DFT results

formula	symmetry	case	method	result
CV2	P-3m1	+2.4% uniaxial strain along [11-20]	PET-MAD-S 1.6 (machine-learned potential)	lowest optical phonon frequency at Γ (imaginary shown as negative) 216.6 cm⁻¹
In$_{3}$AlSb$_{2}$As$_{2}$	C2, no. 5	at 1 GPa	DD-r²SCANH+SOC	theoretical energy band gap 0.8 eV
LiBiSn$_{2}$Se$_{4}$	P2/m, no. 10	-	HSE06	theoretical fundamental gap including spin–orbit effects 0.14 eV
CdI$_{3}$	C2, no. 5	-	r²SCAN+rVV10	theoretical lowest direct bandgap 2.06 eV; theoretical fundamental gap including spin–orbit effects 1.87 eV